Calculated properties

SevenNet-0 (machine-learned potential) gives a substitutional hafnium impurity at the titanium site (3-fold site) in C2Ti3Zn MAX phase (1/24 substitution) a substitution energy of 0.27 eV. r2SCAN meta-GGA gives a substitutional osmium impurity at the ruthenium site in EuP2Ru2 [I4/mmm, No. 139] (1/10 substitution) (remark: doubtful: it relaxed to a cell whose proportions differ from the given one's by over 8%) a substitution energy of 0.66 eV. r²SCAN+D4 predicts that a substitutional mercury impurity at the zinc site (12-fold site) in BaSi2Zn6 [P4/mmm, No. 123] (1/24 substitution) has a substitution energy of 0.07 eV. HSE06 hybrid DFT predicts that a substitutional hydrogen impurity at the nitrogen site (site 1 of 7) in N7NbTi3Zr3 [Cm, No. 8] (1/21 substitution) has a substitution energy of 2.50 eV. r2SCAN meta-GGA predicts that Cu substituting for Mg in MgGeP2 [I-42d] (1 in 10) has a substitution energy of 1.84 eV. r²SCAN+D3(BJ) predicts that a substitutional hafnium impurity at the indium site in AlInTe4Zn [I-4, No. 82] (1/5 substitution) (remark: doubtful: it includes the strain energy of another functional's geometry) has a substitution energy of 0.64 eV. DFT-LDA predicts that P substituting for V in zircon-type ScVO4 [I41/amd] (1 in 6) (remark: doubtful: it includes the strain energy of another functional's geometry) has a substitution energy of -0.11 eV. r2SCAN meta-GGA gives a substitutional tin impurity at the arsenic site (site 2 of 3) in As5In6P [R3, No. 146] (1/20 substitution) (remark: doubtful) a substitution energy of 1.74 eV. r²SCAN+rVV10 gives a substitutional gallium impurity at the boron site in B2CrMg2Rh5 [P4/mbm, No. 127] (1/8 substitution) (remark: not the ground state; doubtful: it includes the strain energy of another functional's geometry) a substitution energy of 1.41 eV. PET-OMat-S (machine-learned potential) predicts that a substitutional bismuth impurity at the manganese site in Ag4Mn3Te8 [R-3m, No. 166] (1/6 substitution) has a substitution energy of 0.41 eV. rSCAN gives Sb substituting for As (site 3 of 5) in Al2B4PAs5 [Cm] (1 in 15) (remark: doubtful: it includes the strain energy of another functional's geometry) a substitution energy of 0.94 eV. HSE06 hybrid DFT gives Sb substituting for Ta (next to 13 Ta and 1 Te) in a sheet of Ta5Te2 (1 in 20) (remark: doubtful) a substitution energy of 0.72 eV. r²SCAN+SOC predicts that Be substituting for Pt in A15 Nb3Pt [Pm-3n] (1 in 8) has a substitution energy of 1.59 eV. r2SCAN meta-GGA predicts that a substitutional lead impurity at the tin site (next to 4 S and 2 Se) in S3SeSnZr [C2/m, No. 12] (1/4 substitution) has a substitution energy of 1.06 eV. HSE06 hybrid DFT predicts that a substitutional germanium impurity at the aluminum site in AgAlPdPt [P4mm, No. 99] (1/8 substitution) (remark: doubtful: it includes the strain energy of another functional's geometry) has a substitution energy of 1.61 eV. PBEsol+D3(BJ) predicts that Si substituting for As in Cd2Ge2P3As [C2] (1 in 4) (remark: doubtful: it includes the strain energy of another functional's geometry) has a substitution energy of 1.24 eV. optB86b-vdW predicts that a substitutional cadmium impurity at the niobium site (site 1 of 3) in BaNb7O9 [P4/mmm, No. 123] (1/14 substitution) (remark: doubtful: it includes the strain energy of another functional's geometry) has a substitution energy of 2.71 eV. DFT-LDA gives Al substituting for Zn in stannite Cu2ZnGeSe4 [I-42m] (1 in 4) (remark: doubtful: it includes the strain energy of another functional's geometry) a substitution energy of -0.10 eV. r²SCAN+SOC gives a substitutional tin impurity at the aluminum site (7-fold site) in Ag2Al7Mg3 [R-3m, No. 166] (1/28 substitution) (remark: doubtful: it includes the strain energy of another functional's geometry) a substitution energy of 0.46 eV. SevenNet-0 (machine-learned potential) predicts that Ga substituting for Co (site 1 of 3) in Ru2RhCo3Al6 [P1] (1 in 9) has a substitution energy of 0.46 eV. DFT (PBEsol) predicts that Bi substituting for Sn in BaGaSnH [P3m1] (1 in 9) (remark: doubtful) has a substitution energy of 0.19 eV. PET-OMAD-S (machine-learned potential) predicts that a substitutional lead impurity at the gallium site in Al2GaSb3 [P2, No. 3] (1/4 substitution) has a substitution energy of 0.88 eV. DFT-LDA predicts that a substitutional selenium impurity at the antimony site in BiLaSbY [R3m, No. 160] (1/7 substitution) (remark: doubtful: it includes the strain energy of another functional's geometry) has a substitution energy of -1.63 eV. PET-OMat-S (machine-learned potential) gives a substitutional antimony impurity at the tin site in HfMg4O8Sn [F-43m, No. 216] (1/4 substitution) a substitution energy of 0.80 eV.